Simulation summary

Sc3Pd2Zn in P4/mmm by GGA-PBEsol -> unit cell volume (6 atoms) 105.4 Å³
Au3Zn2 in C2/m by SG4 -> unit cell volume 156.4 Å³, number of formula units Z 2
ScHfWReC4 in P3m1 by r²SCAN -> unit cell volume 87.92 Å³, number of formula units Z 1
MgAl2 in Cmmm by EAM (force field) -> unit cell volume (12 atoms) 218.9 Å³, volume per atom 18.24 Å³
BaMn2Si2 in I4/mmm by r²SCAN -> unit cell volume 207.4 Å³, number of formula units Z 2
MnTi2Cl6 in C2/c by r2SCAN+U -> unit cell volume 873.7 Å³, number of atoms in the cell 36, volume per atom 24.27 Å³
MgZn2Ge3As6 in C2 by r2SCAN+SOC -> unit cell volume 557.4 Å³, number of atoms in the cell 24
γ-Ni2SiO4 by vdW-DF-cx -> unit cell volume (56 atoms) 520.2 Å³, volume per atom 9.290 Å³
In3As2Sb in P6_3mc by LDA -> unit cell volume (12 atoms) 358.4 Å³, volume per atom 29.86 Å³
La2Ni2AlSi in P4mm by GGA-PBEsol -> unit cell volume 120.8 Å³, number of atoms in the cell 6
BaMg2Sn in Cmcm by r²SCAN -> unit cell volume 518.6 Å³, number of formula units Z 4
GaAl5Sb6 in P-4m2 by PET-OMAD-S+D3(BJ) (machine-learned potential) -> unit cell volume (12 atoms) 337.0 Å³
C12H12F4O8Zn in P-1 by r2SCAN+rVV10 -> unit cell volume 352.6 Å³, number of formula units Z 1
TaNi2 in Immm by LDA -> unit cell volume (Z = 2) 74.47 Å³
Na2UTiN4 in P2/m by r²SCAN -> unit cell volume (Z = 1) 103.2 Å³
Na3BiSe4 in I-43m by r²SCAN -> unit cell volume (16 atoms) 428.7 Å³